[r2SCAN+U] triclinic Ni₄Mo₄O₁₉ (P1): mean Bader atomic volume of nickel = 8.5 Å³, mean Bader atomic volume of molybdenum = 11.0 Å³, mean Bader atomic volume of oxygen = 15.7 Å³
[r²SCAN] tetragonal SnInZn₂Ir₄ (P4/mmm): mean Bader atomic volume of iridium = 18.8 Å³, mean Bader atomic volume of zinc = 10.2 Å³, mean Bader atomic volume of indium = 12.8 Å³, mean Bader atomic volume of tin = 13.1 Å³